DFT results

Crystal & Method & Remark & Result & experiment \\
\hline
CoAl(110) bonded to Hf-terminated SrHfO$_{3}$(101) & r²SCAN+rVV10 & this method failed a lab check: a work of adhesion's change between two substrates & reversible work per unit area to separate the interface into two free surfaces 1.79 J/m^2; W$_{ad}$ (capped at 2γ_metal) 1.79 J/m^2; contact angle (CA) 109 deg & - \\
tetragonal GeO$_{2}$(100) covered by V$_{2}$AlC(10$\bar{1}$0) & r²SCAN+rVV10 & this method failed a lab check: work of separation & work per unit area to separate the interface into two free surfaces 2.19 J/m^2 & - \\
Sr$_{3}$P$_{4}$(010) covered by Co$_{2}$Si(100) & r²SCAN+rVV10 & this method failed a lab check: work of separation & work per unit area to separate the interface into two free surfaces 2.15 J/m^2 & - \\
Fm-3m Ag(111) on Pnma Ca2Ge(011), fit 2 & r²SCAN+rVV10 & this method failed a lab check: work of separation & work per unit area to separate the interface into two free surfaces 1.36 J/m^2 & - \\
Ru(0001) bonded to HfN(001) & r²SCAN+rVV10 & - & reversible work per unit area to separate the interface into two free surfaces 3.87 J/m^2; W$_{ad}$ (capped at 2γ_metal) 3.87 J/m^2; contact angle (CA) 78.8 deg; equilibrium interface separation d$_{eq}$ 2.33 Å & - \\
Sr$_{3}$P$_{2}$O$_{8}$(0001) covered by Ca$_{5}$P$_{3}$O$_{12}$F(0001) & r²SCAN+rVV10 & - & work per unit area to separate the interface into two free surfaces 1.05 J/m^2; minimum atom–atom distance between film and substrate 2.32 Å; dipole potential step across the interface 1.29 eV & - \\
Fm-3m K2O(111) on P4mm BaTiO3(110), fit 2 & r²SCAN+rVV10 & - & work per unit area to separate the interface into two free surfaces 0.358 J/m^2; minimum atom–atom distance between film and substrate 2.65 Å; dipole potential step across the interface -1.48 eV & - \\
In(101) bonded to diamond-structured C(111) & r²SCAN+rVV10 & this method failed its lab check & reversible work per unit area to separate the interface into two free surfaces 0.63 J/m^2; W$_{ad}$ (capped at 2γ_metal) 0.63 J/m^2; contact angle (CA) 78 deg & In on C (graphite): work of adhesion = 0.105 J/m² (liquid metal, contact angle) \\
Bi(0001) bonded to YTaO$_{4}$(010) & r²SCAN+rVV10 & this method failed a lab check: a work of adhesion's change between two substrates & reversible work per unit area to separate the interface into two free surfaces 0.35 J/m^2; W$_{ad}$ (capped at 2γ_metal) 0.35 J/m^2; contact angle (CA) 83 deg & - \\
SiGe(110) covered by Pt$_{3}$Ge(112) & r²SCAN+rVV10 & this method failed a lab check: work of separation & work per unit area to separate the interface into two free surfaces 3.14 J/m^2 & - \\
cubic La$_{2}$O$_{3}$(110) covered by TiSi$_{2}$(111) [Fddd] & r²SCAN+rVV10 & this method failed a lab check: work of separation & work per unit area to separate the interface into two free surfaces 1.05 J/m^2 & - \\
P-6m2 MoP(0001) on I4122 CdAs2(110) & r²SCAN+rVV10 & this method failed a lab check: work of separation & work per unit area to separate the interface into two free surfaces 3.64 J/m^2 & - \\
Fm-3m ThN(100) on Fm-3m LaS(100) & r²SCAN+rVV10 & - & work per unit area to separate the interface into two free surfaces 1.08 J/m^2; minimum atom–atom distance between film and substrate 2.89 Å; work function difference (ThN minus LaS) 0.261 eV & - \\
InGa$_{3}$N$_{4}$(010) [wurtzite (11-20)] covered by SiS$_{2}$(010) & r²SCAN+rVV10 & - & work per unit area to separate the interface into two free surfaces 0.459 J/m^2; minimum atom–atom distance between film and substrate 2.74 Å; dipole potential step across the interface -0.927 eV & - \\
CaMg$_{2}$Sb$_{2}$(0001) covered by CaI$_{2}$(0001) & r²SCAN+rVV10 & - & work per unit area to separate the interface into two free surfaces 0.245 J/m^2; minimum atom–atom distance between film and substrate 3.20 Å; dipole potential step across the interface -0.897 eV & - \\
La$_{2}$Pd$_{2}$O$_{5}$(110) covered by Sr(0001) & r²SCAN+rVV10 & this method failed a lab check: work of separation & work per unit area to separate the interface into two free surfaces 3.09 J/m^2 & - \\
Fd-3m NdMg2(100) on I41/amd ZrSiO4(110) & r²SCAN+rVV10 & this method failed a lab check: work of separation & work per unit area to separate the interface into two free surfaces 1.24 J/m^2 & - \\
Fm-3m SrO (100) with a R-3 BaSnF6 (10-10) overlayer & r²SCAN+rVV10 & - & work per unit area to separate the interface into two free surfaces 0.75 J/m^2; minimum atom–atom distance between film and substrate 2.06 Å; dipole potential step across the interface 2.86 eV & - \\
I4/mcm CuAl2(101) on Pm-3m Ca3SnO(100) & r²SCAN+rVV10 & this method failed a lab check: work of separation & work per unit area to separate the interface into two free surfaces 1.30 J/m^2 & - \\
AlN(10$\bar{1}$0) covered by AlF$_{3}$(01$\bar{1}$2) & r²SCAN+rVV10 & - & work per unit area to separate the interface into two free surfaces 1.38 J/m^2; minimum atom–atom distance between film and substrate 1.75 Å; dipole potential step across the interface 2.26 eV & - \\
Pm-3m Ti3AlN(100) on Pm-3m LaAlO3(110) & r²SCAN+rVV10 & this method failed a lab check: work of separation & work per unit area to separate the interface into two free surfaces 1.73 J/m^2 & - \\
GeF$_{2}$(011) covered by VB(010) & r²SCAN+rVV10 & this method failed a lab check: work of separation & work per unit area to separate the interface into two free surfaces 2.27 J/m^2 & - \\
TiN(100) covered by Co$_{2}$Al$_{9}$(001) & r²SCAN+rVV10 & - & work per unit area to separate the interface into two free surfaces 1.76 J/m^2; minimum atom–atom distance between film and substrate 1.91 Å; work function difference (Co$_{2}$Al$_{9}$ minus TiN) 1.68 eV & - \\
Ga(010) bonded to ReB$_{2}$(10$\bar{1}$0) & r²SCAN+rVV10 & - & reversible work per unit area to separate the interface into two free surfaces 2.99 J/m^2; contact angle (CA) 0 deg; equilibrium interface separation d$_{eq}$ 1.89 Å & - \\
P4/mbm RbAlF4(100) on Pnma Li3PO4(110), fit 2 & r²SCAN+rVV10 & - & work per unit area to separate the interface into two free surfaces 0.871 J/m^2; minimum atom–atom distance between film and substrate 1.73 Å; dipole potential step across the interface -0.403 eV & - \\
BaMgF$_{4}$(010) covered by V$_{3}$Sn(110) & r²SCAN+rVV10 & this method failed a lab check: work of separation & work per unit area to separate the interface into two free surfaces 1.24 J/m^2 & - \\
YAlO$_{3}$(001) covered by ErMg(110) & r²SCAN+rVV10 & this method failed a lab check: work of separation & work per unit area to separate the interface into two free surfaces 2.44 J/m^2 & - \\
Co$_{2}$MnSi(110) covered by HoS(100) & r²SCAN+rVV10 & - & work per unit area to separate the interface into two free surfaces 2.17 J/m^2; minimum atom–atom distance between film and substrate 2.61 Å; work function difference (HoS minus Co$_{2}$MnSi) -2.26 eV & - \\
K$_{3}$Bi(0001) covered by hexagonal MoS$_{2}$(0001) & r²SCAN+rVV10 & - & work per unit area to separate the interface into two free surfaces 0.45 J/m^2; minimum atom–atom distance between film and substrate 3.13 Å; dipole potential step across the interface 2.24 eV & - \\